DFT results

Crystal; Symmetry; Method; Result
tetragonal Mn2Ga5; P4/mbm, No. 127; r²SCAN+rVV10; total magnetic moment per formula unit 5.15 Bohr magnetons
monoclinic MoCrBi4; C2, No. 5; PBEsol; net magnetic moment 0.00 μB per formula unit